First-principles data

compound & space group & functional & result \\
\hline
HgCsGeSe$_{3}$ & C2/m & r2SCAN with spin–orbit coupling & valence-band spin splitting 0.00 meV; valence-band spin-splitting coefficient α 0.00 eV Å; SOC-induced conduction-band spin splitting 0.00 meV; spin-splitting parameter α of the conduction band 0.00 eV Å \\
UMg$_{2}$Na$_{2}$S$_{6}$ & C2/m & r2SCAN with spin–orbit coupling & valence-band spin splitting 0.00 meV; valence-band spin-splitting coefficient α 0.00 eV Å; SOC-induced conduction-band spin splitting 0.00 meV; spin-splitting parameter α of the conduction band 0.00 eV Å \\
BaCuAs & P-6m2 & r2SCAN with spin–orbit coupling & valence-band spin splitting 0.00 meV; SOC-induced conduction-band spin splitting 42 meV \\
TlIrCl6 & R-3m & r2SCAN with spin–orbit coupling & valence-band spin splitting 0.00 meV; valence-band spin-splitting coefficient α 0.00 eV Å; SOC-induced conduction-band spin splitting 0.00 meV; spin-splitting parameter α of the conduction band 0.00 eV Å \\
Na3Li5Br8 & R-3m & r2SCAN with spin–orbit coupling & valence-band spin splitting 0.00 meV; valence-band spin-splitting coefficient α 0.00 eV Å; SOC-induced conduction-band spin splitting 0.00 meV; spin-splitting parameter α of the conduction band 0.00 eV Å \\
Na2HgPdF8 & P2/m & r2SCAN with spin–orbit coupling & valence-band spin splitting 0.00 meV; valence-band spin-splitting coefficient α 0.00 eV Å; SOC-induced conduction-band spin splitting 0.00 meV; spin-splitting parameter α of the conduction band 0.00 eV Å \\
C$_{16}$H$_{8}$O$_{8}$Th & C2/c & r2SCAN with spin–orbit coupling & valence-band spin splitting 0.00 meV; valence-band spin-splitting coefficient α 0.00 eV Å; SOC-induced conduction-band spin splitting 0.00 meV; spin-splitting parameter α of the conduction band 0.00 eV Å \\
Na2SbAsTe4 & P2/m & r2SCAN with spin–orbit coupling & valence-band spin splitting 0.00 meV; valence-band spin-splitting coefficient α 0.00 eV Å; SOC-induced conduction-band spin splitting 0.00 meV; spin-splitting parameter α of the conduction band 0.00 eV Å \\
C$_{18}$H$_{20}$N$_{6}$O$_{6}$ & P$\bar{1}$ & r2SCAN with spin–orbit coupling & valence-band spin splitting 0.00 meV; valence-band spin-splitting coefficient α 0.00 eV Å; SOC-induced conduction-band spin splitting 0.00 meV; spin-splitting parameter α of the conduction band 0.00 eV Å \\
ordered Mg$_{0.5}$Cd$_{0.5}$Se$_{0.5}$S$_{0.5}$ & R3m & r2SCAN with spin–orbit coupling & valence-band spin splitting 0.00 meV; SOC-induced conduction-band spin splitting 0.00 meV; spin-splitting parameter α of the conduction band 0.11 eV Å \\
CaTiSbP$_{3}$O$_{12}$ & R3c & r2SCAN with spin–orbit coupling & valence-band spin splitting 5 meV; SOC-induced conduction-band spin splitting 0.00 meV \\
AuP & Imma & r2SCAN with spin–orbit coupling & valence-band spin splitting 0.00 meV; valence-band spin-splitting coefficient α 0.00 eV Å; SOC-induced conduction-band spin splitting 0.00 meV; spin-splitting parameter α of the conduction band 0.00 eV Å \\
HfCu$_{2}$Sr$_{2}$Se$_{5}$ & C2/m & r2SCAN with spin–orbit coupling & valence-band spin splitting 0.00 meV; valence-band spin-splitting coefficient α 0.00 eV Å; SOC-induced conduction-band spin splitting 0.00 meV; spin-splitting parameter α of the conduction band 0.00 eV Å \\
AuPClF$_{3}$ & Pnma & r2SCAN with spin–orbit coupling & valence-band spin splitting 0.00 meV; valence-band spin-splitting coefficient α 0.00 eV Å; SOC-induced conduction-band spin splitting 0.00 meV; spin-splitting parameter α of the conduction band 0.00 eV Å \\
YCl$_{3}$ & C2/m & r2SCAN with spin–orbit coupling & valence-band spin splitting 0.00 meV; valence-band spin-splitting coefficient α 0.00 eV Å; SOC-induced conduction-band spin splitting 0.00 meV; spin-splitting parameter α of the conduction band 0.00 eV Å \\
NaYP2O7 & P21 & r2SCAN with spin–orbit coupling & valence-band spin splitting 0.00 meV; SOC-induced conduction-band spin splitting 0.00 meV \\
In$_{2}$Sr$_{2}$O$_{5}$ & C2/m & r2SCAN with spin–orbit coupling & valence-band spin splitting 0.00 meV; valence-band spin-splitting coefficient α 0.00 eV Å; SOC-induced conduction-band spin splitting 0.00 meV; spin-splitting parameter α of the conduction band 0.00 eV Å \\
β-Sn$_{2}$P$_{2}$O$_{7}$ & P$\bar{1}$ & r2SCAN with spin–orbit coupling & valence-band spin splitting 0.00 meV; valence-band spin-splitting coefficient α 0.00 eV Å; SOC-induced conduction-band spin splitting 0.00 meV; spin-splitting parameter α of the conduction band 0.00 eV Å \\
Sb$_{3}$NS$_{3}$ & P6$_{3}$/m & r2SCAN with spin–orbit coupling & valence-band spin splitting 0.00 meV; valence-band spin-splitting coefficient α 0.00 eV Å; SOC-induced conduction-band spin splitting 0.00 meV; spin-splitting parameter α of the conduction band 0.00 eV Å \\
C$_{16}$H$_{16}$O$_{6}$ & P$\bar{1}$ & r2SCAN with spin–orbit coupling & valence-band spin splitting 0.00 meV; valence-band spin-splitting coefficient α 0.00 eV Å; SOC-induced conduction-band spin splitting 0.00 meV; spin-splitting parameter α of the conduction band 0.00 eV Å \\
In2S3 & Fddd & r2SCAN with spin–orbit coupling & valence-band spin splitting 0.00 meV; valence-band spin-splitting coefficient α 0.00 eV Å; SOC-induced conduction-band spin splitting 0.00 meV; spin-splitting parameter α of the conduction band 0.00 eV Å \\
YLa$_{3}$K$_{4}$S$_{8}$ & R$\bar{3}$m & r2SCAN with spin–orbit coupling & valence-band spin splitting 0.00 meV; valence-band spin-splitting coefficient α 0.00 eV Å; SOC-induced conduction-band spin splitting 0.00 meV; spin-splitting parameter α of the conduction band 0.00 eV Å \\
C$_{13}$H$_{13}$NO$_{6}$ & P$\bar{1}$ & r2SCAN with spin–orbit coupling & valence-band spin splitting 0.00 meV; valence-band spin-splitting coefficient α 0.00 eV Å; SOC-induced conduction-band spin splitting 0.00 meV; spin-splitting parameter α of the conduction band 0.00 eV Å \\
InLiRb$_{2}$As$_{2}$ & Ibam & r2SCAN with spin–orbit coupling & valence-band spin splitting 0.00 meV; valence-band spin-splitting coefficient α 0.00 eV Å; SOC-induced conduction-band spin splitting 0.00 meV; spin-splitting parameter α of the conduction band 0.00 eV Å \\